tetragonal Ag1 Al1 Pd4 (space group P4/mmm) was studied in r²SCAN, where its G-modulus equals 52.5 GPa, its modulus of elasticity in tension equals 142 GPa, its Poisson's coefficient ν equals 0.35, its mass density equals 10.4 g cm⁻³, its bulk modulus (K) equals 160 GPa and its universal elastic anisotropy index equals 1.3.